First-principles data

We ran BLYP on Rh2S3 in Pbcn and found that its formation energy is -0.42 eV/atom. Experimentally, Rh2S3 (Pbcn) has a formation enthalpy of -262.47 kJ/mol (298 K).

We ran r2SCAN+rVV10 on monolayer GaSe on a 1T-TaSe₂ electrode and found that its unrelaxed work of separation is 0.243 J/m², its spacing is 3.473 Å and its work function of the contact is 4.849 eV.

When a CsFO₇P₂Si(100) slab in P2₁ (O-terminated, with F, O and Si beneath, from the bulk band edges) is calculated with hybrid DFT (HSE06), the surface ionization energy is 9.28 eV.

When MnTiF₆ (manganese hexafluorotitanate) in Fm3̄m is calculated with PET-OMat-S (machine-learned potential) (remark: without LO-TO splitting), the highest zone-center phonon frequency is 617 cm-1.

We ran PET-OMat-S (machine-learned potential) on Cu₂Mg₂Si₃ in C2/m and found that its volume is 15.5 Å³/atom.

We ran hybrid DFT (HSE06) on S on N's site in Li6NBr3 in Ibca (site 8a at 0 0 0) and found that its transition level above valence band (+1/0) is 3.40 eV and its transition level below conduction band (+1/0) is 0.08 eV.

We ran DFT (r2SCAN) on Ga₅PdRu₄ in P4/mmm and found that its interband ε2 (3 eV) is 11 and its interband ε2 (5 eV) is 5.9.

We ran DFT (LDA) on Cd₃OSi in Imma (constrained to the Ca₃SiO lattice) and found that its density of states within about 0.2 eV of the Fermi level is 0.211 states/eV per atom.

We ran DFT (r2SCAN) on a GeI₃In(110) slab in Cmcm (film 4.1 angstroms in thickness) (remark: doubtful: the cell's symmetry or starting geometry may have kept it from a lower structure) and found that its theoretical band gap is 1.21 eV.

We ran DFT-PBEsol on NbPd in P4/mmm and found that its lowest optical phonon at the zone centre (negative if imaginary) is 146.9 cm⁻¹.

When a (001)-oriented surface of NpI₃ (neptunium triiodide) in Cmcm (I-terminated, with NpI, I and I beneath) is calculated with r2SCAN+rVV10, the tensile surface stress averaged over directions is 0.5 N/m.

We ran DFT (r2SCAN) on Al₅Ga₂Sb₇ in R3m (-1% isotropic strain within the (0001) plane) and found that its hole mass (harmonic mean over directions) is 0.164 m_e, its energy relative to the unstrained cell is 2.369 meV/atom and its mean in-plane stress, positive in tension is -1.293 GPa.

We ran DFT (r2SCAN) on a (110) film of PdNi4 (about 8 Å thick ({210} on the underlying cubic axes), with Fe for the outermost Ni) and found that its net magnetic moment is 1.17 μB/atom.

We ran r2SCANh on Ga2GeSe in I-42d and found that its theoretical band gap is 1.34 eV.

We ran DFT (r2SCAN) on a Fe₂LaSi₂(001) slab in I4/mmm (terminated by half a layer of La, with Si beneath) and found that its moment within spheres of topmost atoms (Fe) is 2.38 μB.

When SnTe₃Tl₄ in I4/mcm is calculated with r2SCAN+rVV10 shifted to the HSE06 gap, the theoretical onset above band gap is 0.48 eV, the onset of direct absorption at 10 per μm is 1.00 eV, the direct absorption at 589 nm is 64 per μm and the efficiency of an ideal solar cell 0.5 μm thick by direct absorption is 1.6 %.